SevenNet-l3i5 (machine-learned potential) predicts that TiSi (Cmmm) has a volume of the conventional unit cell of 58.71 Å³, a number of formula units Z of 2 and a volume per atom of 14.68 Å³.
PET-OMat-S (machine-learned potential) gives tetragonal Ga4AsSb3 (I-42m) a volume of the conventional unit cell of 453.8 Å³, a number of formula units Z of 2 and a volume per atom of 28.36 Å³.
r2SCAN+rVV10 predicts that tetragonal rubidium tetrachloroferrate(III) (RbFeCl4) (I41/a) has a volume of the conventional unit cell (24 atoms) of 716.6 Å³.
optB88-vdW predicts that tetragonal SrFe2C2 (I4/mmm) has a volume of the conventional unit cell of 128.2 Å³ and a number of atoms in the cell of 10.